SrSiP₂ (I4̄2d)
functional: HISS
cell volume: 365.0 Å³
number of atoms in the cell: 16
volume per atom: 22.81 Å³

BiSc2AlN4 (Pmmm)
functional: HSE06
cell volume: 95.64 Å³
number of atoms in the cell: 8
volume per atom: 11.95 Å³

MoSi (P2₁3)
functional: revTPSS
cell volume: 113.7 Å³
number of formula units Z: 4

GeSc₂Te₄ (I4̄m2)
functional: optB88-vdW
cell volume: 417.0 Å³
number of formula units Z: 2
volume per atom: 29.79 Å³

CdHf₂ (I4/mmm)
functional: r2SCAN
cell volume: 129.1 Å³
number of atoms in the cell: 6

CaCuAuSn2 (Cm)
functional: SevenNet-0 (machine-learned potential)
cell volume (Z = 2): 235.1 Å³
volume per atom: 23.51 Å³

In₂Tl₂Pt₄Eu (P6₃/mmc)
functional: PBE+U
cell volume: 398.5 Å³
number of formula units Z: 2

BiPS (P1)
functional: r2SCAN+D3(BJ)
remark: doubtful: the cells may differ in a second way, such as a distortion that only some of them made, so their differences needn't come from the stated change
cell volume (Z = 2): 152.0 Å³

gamma-titanium aluminide
functional: r2SCAN+rVV10
cell volume: 31.96 Å³
number of formula units Z: 1

Ti₃ZrB₂ (P1̄)
functional: r2SCAN
cell volume: 167.7 Å³
number of formula units Z: 2
volume per atom: 13.97 Å³

Sr2SnGe2 (Cmmm)
functional: r2SCAN
cell volume (10 atoms): 282.3 Å³
volume per atom: 28.23 Å³

PbGeTeO₆ (P312)
functional: r2SCAN
cell volume (Z = 1): 123.5 Å³

Al₃SrSi (I4mm)
functional: PBEsol+D3(BJ)
cell volume: 200.3 Å³
number of formula units Z: 2

Ti₄HfC₂N₃ (R3m)
functional: r2SCAN
cell volume (hexagonal axes): 307.2 Å³
number of formula units Z: 3

RhTa (P2₁/m)
functional: SG4
cell volume (4 atoms): 62.26 Å³
volume per atom: 15.57 Å³

Al₅Ir₄Rh (P4/mmm)
functional: PBEsol
cell volume: 133.1 Å³
number of formula units Z: 1

NiFe₇ (Cmmm)
functional: MACE-MPA-0 (machine-learned potential)
cell volume: 189.1 Å³
number of atoms in the cell: 16
volume per atom: 11.82 Å³

Al₃W (I4/mmm)
functional: PBEsol
cell volume: 119.7 Å³
number of formula units Z: 2

barium selenide (BaSe) (P6₃/mmc)
functional: CHGNet 0.3.0 (machine-learned potential)
cell volume (4 atoms): 181.8 Å³
volume per atom: 45.45 Å³

rutile-type silica
functional: optB88-vdW
cell volume (6 atoms): 47.65 Å³

TiSiO4 (Cmmm)
functional: SevenNet-l3i5 (machine-learned potential)
cell volume (Z = 2): 112.0 Å³
volume per atom: 9.334 Å³

P4S3I2 (R3m)
functional: r2SCAN+D4
cell volume (hexagonal axes): 855.9 Å³
number of atoms in the cell: 27

ReMo₃Se₄Te₄ (Pm)
functional: r2SCAN+rVV10
cell volume: 276.4 Å³
number of formula units Z: 1

In₅Ir₂Ba (Immm)
functional: PBEsol
cell volume (16 atoms): 378.0 Å³

Al₆P₅As (C222)
functional: PBEsol
cell volume (24 atoms): 500.4 Å³

Mo₂ZnLi₂N₄ (P6₃mc)
functional: PBEsol
cell volume (18 atoms): 170.8 Å³

Zr₄Sr₄O₁₁ (Amm2)
functional: HSE06
cell volume: 555.9 Å³
number of atoms in the cell: 38

Hg₄SeS₃ (Cm)
functional: Stillinger-Weber (force field)
cell volume: 413.3 Å³
number of formula units Z: 2
volume per atom: 25.83 Å³

ScAsS₂ (P1)
functional: rev-vdW-DF2
cell volume: 187.6 Å³
number of formula units Z: 2

AlSrSbO₄ (P2₁/c)
functional: r2SCAN
cell volume: 488.9 Å³
number of formula units Z: 4

In4AsSb3 (Pc)
functional: r2SCAN
cell volume: 536.0 Å³
number of formula units Z: 2

Mg₄GeBr₄ (P4̄3m)
functional: PBEsol
cell volume (Z = 1): 261.1 Å³